cubic W3Ti (Fm-3m, no. 225) by r2SCAN → Tc with μ* = 0.10 0.47 K, Tc with μ* = 0.16 0.00 K
tetragonal SnP by r2SCAN → Tc with μ* = 0.10 0.46 K, Tc with μ* = 0.16 0.00 K
hexagonal AlNiYb (P-62m, no. 189) by r2SCAN → Tc with μ* = 0.10 0.20 K, Tc with μ* = 0.16 0.00 K
orthorhombic Zn3Ba (Pmmn, no. 59) by r2SCAN → Tc with μ* = 0.10 3.7 K, Tc with μ* = 0.16 2.0 K
fluorite-type LuH2 (Fm-3m) by r2SCAN → Tc with μ* = 0.10 0.20 K, Tc with μ* = 0.16 0.00 K